Simulation summary

formula & space group & theory & result \\
\hline
tetragonal Al$_3$Zn$_5$Sr$_2$ & P$\bar{4}$m2 & DFT-r2SCAN & unit cell volume (10 atoms) 207.2 Å³ \\
orthorhombic ZnLiBO$_3$ & C222$_1$ & DFT-r2SCAN & volume of the unit cell (24 atoms) 207.4 Å³; volume per atom 8.640 Å³ \\
cubic RhIrHfSc & F$\bar{4}$3m & BLYP+SOC & cell volume V 287.3 Å³; number of atoms in the cell 16 \\
cubic CaSrCs$_2$H$_6$ & Fm$\bar{3}$m & DFT-r2SCAN & unit cell volume 846.9 Å³; number of atoms in the cell 40; volume per atom 21.17 Å³ \\